DFT results

Be2GeSiN4 in Pc; HSE06 hybrid DFT; conventional cell volume 139.0 Å³; number of atoms in the cell 16
ScGa$_2$AlSe$_6$ (scandium gallium aluminum selenide) in R3, No. 146; MACE-MPA-0 (machine-learned potential); conventional cell volume (hexagonal axes) 686.3 Å³; number of formula units Z 3
In$_5$AlP$_6$ (indium aluminum phosphide) in P3m1, No. 156; GFN1-xTB (tight binding); conventional cell volume 307.6 Å³; number of atoms in the cell 12
Co-Ag-Cu compound CoAgCu$_3$ in R3m, No. 160; HSE03; conventional cell volume (hexagonal axes, 15 atoms) 203.0 Å³